CoNi₃Si₄Zr₄ (space group Pm)
functional: MS-PBEl
remark: doubtful: it includes the strain energy of another functional's geometry
enthalpy of mixing ΔH_mix from the Pnma end members ZrCoSi and ZrNiSi: 4.818 meV atom⁻¹